C2Mn2Y (Fddd, orthorhombic); DFT-r2SCAN; V_zz at the Y nucleus -7.32 ×10²¹ V/m²; η_Q(Y) 0.42; V_zz at the Mn nucleus 2.92 ×10²¹ V/m²; η_Q(Mn) 0.59; absolute value of the nuclear quadrupole coupling constant of manganese 23.3 MHz; highest Mn NQR frequency 6.61 MHz
SnN2 (Pa-3); SCAN; calculated E_gap 1.6 eV
CrO9W2 (P-1, triclinic); r²SCAN+rVV10; ΔH_f -2.1 eV per atom
K2Cd(TeO3)2 (R-3m); DFT-r2SCAN; electron band mass 2.20 mₑ
MnPd4Pt4 (I4/mmm); DFT-r2SCAN; theoretical density 15.49 g/cc; signed distance to the hull of all other phases (positive above) 20 meV atom⁻¹; cohesion energy 4.93 eV per atom; electronic DOS g(E_F) 0.99 per eV per atom
N2O6Sr (Pa-3, cubic), lithium-on-strontium substitution (LiSr), host decomposition products as atomic reservoirs; r²SCAN with HSE06 band edges (remark: further charges may be stable); formation energy with the Fermi level at midgap 2.45 eV
Cu3Pt2Sr (P6/mmm, hexagonal), in the SrPt2Au3 lattice; DFT-PBEsol; ρ × λ parallel to the c axis 11.20 10⁻¹⁶ Ω m²
Ba3SrNb2O9 (P63/m), (0001) surface, ending in half a plane of Sr over 3 O, from the bulk band edges; DFT-r2SCAN; E_vac − E_CBM -0.5 eV
As4BGaIn2 (I-42m, tetragonal); MACE-MPA-0 (machine-learned potential); compression modulus 63 GPa
R-3m PdCoO2(01-12) on Pm-3m Ti3AlC(100); r²SCAN+rVV10; work of separation 3.46 J/m^2; shortest film–substrate distance 1.85 Å; contact potential difference V_CPD 0.695 eV
rutile GeO2, carbon-on-oxygen substitution (CO); DFT-HSE06 (remark: further charges may be stable); ε(-1/0) − E_v 2.13 eV; E_c − ε(-1/0) 1.62 eV
C4H12N4O6 (C2/c, monoclinic); r²SCAN+rVV10 shifted to the HSE06 gap; threshold energy for direct absorption of 1 per micrometer 5.62 eV; calculated onset–gap separation (E_onset − E_gap) 0.21 eV; threshold energy for direct absorption of 10 per micrometer 6.56 eV; α at 589 nm (direct transitions only) 0.00 per μm; ideal solar cell efficiency for a 0.5 μm thick absorber with direct absorption only 0.0 %
γ-eucryptite (AlLiO4Si) (Pc, monoclinic); DFT-r2SCAN; refractive index for light polarized at θ = 76° from z and φ = 180° from x 1.563; refractive index for light polarized at θ = 14° from z and φ = 0° from x 1.569; n (E ∥ b) 1.573 [experiment: AlLiO4Si (eucryptite, R-3): refractive index 1.572 (at 589 nm, in the basal plane)]
AgAlF5 (Immm, orthorhombic); DFT-r2SCAN; theoretical density 4.24 g/cc
Ta3VW4 (Cmmm); DFT-PBEsol; average volume per atom 16 Å^3/atom
BaCu8P4 (I4/m, tetragonal); DFT-r2SCAN; optical absorption per unit volume of a small spherical particle in water between 400 and 700 nm 13 μm²/μm³; optical absorption per unit volume of a small spherical particle in water between 700 and 1350 nm 8.2 μm²/μm³